Simulation summary

compound & space group & method & result \\
\hline
La7PtCl12 & R-3 & r2SCAN+rVV10 & distance to the convex hull 92 meV atom⁻¹; cohesive energy E$_{c}$ 4.94 eV atom⁻¹; DOS at E$_{F}$ 0.25 per eV per atom; unrenormalized Sommerfeld coefficient γ$_{0}$ 12.0 mJ/(mol K²); ρ$_{calc}$ 4.15 g/cc; formation energy E$_{f}$ calculated with spin–orbit coupling (SOC) -2.368 eV atom⁻¹ \\
PdAg$_{2}$Au$_{3}$ & Fddd & r2SCAN & distance to the convex hull 15 meV atom⁻¹; cohesive energy E$_{c}$ 3.44 eV atom⁻¹; DOS at E$_{F}$ 0.26 per eV per atom; unrenormalized Sommerfeld coefficient γ$_{0}$ 3.66 mJ/(mol K²); ρ$_{calc}$ 14.91 g/cc; formation energy E$_{f}$ calculated with spin–orbit coupling (SOC) -0.094 eV atom⁻¹ \\
Cu$_{3}$Si & Pm$\bar{3}$m & r2SCAN & distance to the convex hull 36 meV atom⁻¹; cohesive energy E$_{c}$ 4.13 eV atom⁻¹; DOS at E$_{F}$ 0.27 per eV per atom; unrenormalized Sommerfeld coefficient γ$_{0}$ 2.52 mJ/(mol K²); ρ$_{calc}$ 7.81 g/cc \\
PdTeSe & P2$_{1}$/m & r2SCAN & distance to the convex hull 15 meV atom⁻¹; cohesive energy E$_{c}$ 3.28 eV atom⁻¹; DOS at E$_{F}$ 0.40 per eV per atom; unrenormalized Sommerfeld coefficient γ$_{0}$ 2.85 mJ/(mol K²); ρ$_{calc}$ 7.62 g/cc; formation energy E$_{f}$ calculated with spin–orbit coupling (SOC) -0.311 eV atom⁻¹ \\
HfPd$_{6}$Zn$_{5}$ & Cmmm & r2SCAN & distance to the convex hull 16 meV atom⁻¹; cohesive energy E$_{c}$ 3.81 eV atom⁻¹; DOS at E$_{F}$ 0.25 per eV per atom; unrenormalized Sommerfeld coefficient γ$_{0}$ 7.2 mJ/(mol K²); ρ$_{calc}$ 10.84 g/cc; formation energy E$_{f}$ calculated with spin–orbit coupling (SOC) -0.613 eV atom⁻¹ \\
Sr2CuAg & Amm2 & r2SCAN & distance to the convex hull 36 meV atom⁻¹; cohesive energy E$_{c}$ 2.74 eV atom⁻¹; DOS at E$_{F}$ 0.59 per eV per atom; unrenormalized Sommerfeld coefficient γ$_{0}$ 5.52 mJ/(mol K²); ρ$_{calc}$ 4.80 g/cc \\
HfNiGa$_{2}$ & Cmcm & r2SCAN & distance to the convex hull 0.0 meV atom⁻¹; cohesive energy E$_{c}$ 4.75 eV atom⁻¹; DOS at E$_{F}$ 0.45 per eV per atom; unrenormalized Sommerfeld coefficient γ$_{0}$ 4.24 mJ/(mol K²); ρ$_{calc}$ 10.43 g/cc; formation energy E$_{f}$ calculated with spin–orbit coupling (SOC) -0.575 eV atom⁻¹ \\
Sr$_{5}$Zn$_{5}$Ga$_{2}$ & C2/m & r2SCAN & distance to the convex hull 78 meV atom⁻¹; cohesive energy E$_{c}$ 2.08 eV atom⁻¹; DOS at E$_{F}$ 0.70 per eV per atom; unrenormalized Sommerfeld coefficient γ$_{0}$ 19.7 mJ/(mol K²); ρ$_{calc}$ 4.41 g/cc \\
Co$_{3}$Ge$_{4}$ & Pnma & r2SCAN & distance to the convex hull 88 meV atom⁻¹; cohesive energy E$_{c}$ 4.24 eV atom⁻¹; DOS at E$_{F}$ 0.18 per eV per atom; unrenormalized Sommerfeld coefficient γ$_{0}$ 3.01 mJ/(mol K²); ρ$_{calc}$ 8.21 g/cc \\
YZr$_{2}$Cu$_{9}$ & R$\bar{3}$m & r2SCAN & distance to the convex hull 45 meV atom⁻¹; cohesive energy E$_{c}$ 4.36 eV atom⁻¹; DOS at E$_{F}$ 0.71 per eV per atom; unrenormalized Sommerfeld coefficient γ$_{0}$ 20.2 mJ/(mol K²); ρ$_{calc}$ 7.91 g/cc \\
Ca$_{3}$YPd$_{8}$ & R3m & r2SCAN & distance to the convex hull 29 meV atom⁻¹; cohesive energy E$_{c}$ 4.33 eV atom⁻¹; DOS at E$_{F}$ 0.68 per eV per atom; unrenormalized Sommerfeld coefficient γ$_{0}$ 19.1 mJ/(mol K²); ρ$_{calc}$ 7.82 g/cc \\
Pd8In & I4/mmm & r2SCAN & distance to the convex hull 0.0 meV atom⁻¹; cohesive energy E$_{c}$ 4.14 eV atom⁻¹; DOS at E$_{F}$ 1.20 per eV per atom; unrenormalized Sommerfeld coefficient γ$_{0}$ 25.38 mJ/(mol K²); ρ$_{calc}$ 11.61 g/cc \\
PdGe3Te4 & Imm2 & r2SCAN+rVV10 & distance to the convex hull 92 meV atom⁻¹; cohesive energy E$_{c}$ 3.41 eV atom⁻¹; DOS at E$_{F}$ 0.27 per eV per atom; unrenormalized Sommerfeld coefficient γ$_{0}$ 5.20 mJ/(mol K²); ρ$_{calc}$ 7.09 g/cc; formation energy E$_{f}$ calculated with spin–orbit coupling (SOC) -0.073 eV atom⁻¹ \\
Ag$_{2}$CuAlS$_{4}$ & I$\bar{4}$ & r2SCAN & distance to the convex hull 86 meV atom⁻¹; cohesive energy E$_{c}$ 3.60 eV atom⁻¹; DOS at E$_{F}$ 0.87 per eV per atom; unrenormalized Sommerfeld coefficient γ$_{0}$ 16.48 mJ/(mol K²); ρ$_{calc}$ 4.39 g/cc \\
LaBiS & I4/mmm & r2SCAN+rVV10 & distance to the convex hull 9 meV atom⁻¹; cohesive energy E$_{c}$ 5.01 eV atom⁻¹; DOS at E$_{F}$ 0.09 per eV per atom; unrenormalized Sommerfeld coefficient γ$_{0}$ 0.63 mJ/(mol K²); ρ$_{calc}$ 7.57 g/cc; formation energy E$_{f}$ calculated with spin–orbit coupling (SOC) -1.719 eV atom⁻¹ \\
Sc$_{5}$Si$_{2}$As & I4/mcm & r2SCAN & distance to the convex hull 67 meV atom⁻¹; cohesive energy E$_{c}$ 4.93 eV atom⁻¹; DOS at E$_{F}$ 0.76 per eV per atom; unrenormalized Sommerfeld coefficient γ$_{0}$ 14.40 mJ/(mol K²); ρ$_{calc}$ 3.78 g/cc \\